Calculated properties

compound  symmetry  functional  result
ZrRhAs (zirconium rhodium arsenide)  #216  r2SCAN  Zr RMS displacement per axis at 0 K 0.034 Å; Rh RMS displacement per axis at 0 K 0.034 Å; As RMS displacement per axis at 0 K 0.037 Å
Ca5Ge3  I4/mcm  r2SCAN  Ca RMS displacement per axis at 0 K 0.056 Å; Ge RMS displacement per axis at 0 K 0.046 Å
thortveitite-type Sc2Si2O7  -  r2SCAN  Sc RMS displacement per axis at 0 K 0.040 Å; Si RMS displacement per axis at 0 K 0.040 Å; O RMS displacement per axis at 0 K 0.056 Å
Y2MgTe4 (yttrium magnesium telluride)  #12  r²SCAN+rVV10  Y RMS displacement per axis at 0 K 0.042 Å; Mg RMS displacement per axis at 0 K 0.066 Å; Te RMS displacement per axis at 0 K 0.040 Å
Ba5OS4  #79  r²SCAN+rVV10  Ba RMS displacement per axis at 0 K 0.041 Å; O RMS displacement per axis at 0 K 0.080 Å; S RMS displacement per axis at 0 K 0.057 Å
Heusler Ni2NbGa  Fm-3m  r2SCAN  Ni RMS displacement per axis at 0 K 0.054 Å; Nb RMS displacement per axis at 0 K 0.036 Å; Ga RMS displacement per axis at 0 K 0.041 Å
MgGa4O7 (magnesium gallium oxide)  #15  r2SCAN  Mg RMS displacement per axis at 0 K 0.050 Å; Ga RMS displacement per axis at 0 K 0.038 Å; O RMS displacement per axis at 0 K 0.057 Å
intermetallic Zr3Fe  #12  r2SCAN  Zr RMS displacement per axis at 0 K 0.040 Å; Fe RMS displacement per axis at 0 K 0.047 Å
YVO3 (yttrium vanadium oxide)  #185  r²SCAN+U  Y RMS displacement per axis at 0 K 0.034 Å; V RMS displacement per axis at 0 K 0.040 Å; O RMS displacement per axis at 0 K 0.054 Å
Hf3GeN2  #194  r2SCAN  Hf RMS displacement per axis at 0 K 0.028 Å; Ge RMS displacement per axis at 0 K 0.045 Å; N RMS displacement per axis at 0 K 0.050 Å
BaTiN2  P4/nmm  r2SCAN  Ba RMS displacement per axis at 0 K 0.037 Å; Ti RMS displacement per axis at 0 K 0.038 Å; N RMS displacement per axis at 0 K 0.059 Å
BaTi4O9 (barium titanium oxide)  #59  r2SCAN  Ba RMS displacement per axis at 0 K 0.045 Å; Ti RMS displacement per axis at 0 K 0.039 Å; O RMS displacement per axis at 0 K 0.058 Å
Ag2BeSnSe4  I-42m  r²SCAN+rVV10  Ag RMS displacement per axis at 0 K 0.057 Å; Be RMS displacement per axis at 0 K 0.073 Å; Sn RMS displacement per axis at 0 K 0.040 Å; Se RMS displacement per axis at 0 K 0.046 Å
CaLa2VO6 (calcium lanthanum vanadium oxide)  #14  r²SCAN+U  Ca RMS displacement per axis at 0 K 0.043 Å; La RMS displacement per axis at 0 K 0.035 Å; V RMS displacement per axis at 0 K 0.037 Å; O RMS displacement per axis at 0 K 0.059 Å
ordered GaSb0.75As0.25  #215  r²SCAN+rVV10  Ga RMS displacement per axis at 0 K 0.045 Å; Sb RMS displacement per axis at 0 K 0.038 Å; As RMS displacement per axis at 0 K 0.042 Å
Cs2K2RuO4 (cesium potassium ruthenium oxide)  #12  r2SCAN  Cs RMS displacement per axis at 0 K 0.045 Å; K RMS displacement per axis at 0 K 0.062 Å; Ru RMS displacement per axis at 0 K 0.038 Å; O RMS displacement per axis at 0 K 0.069 Å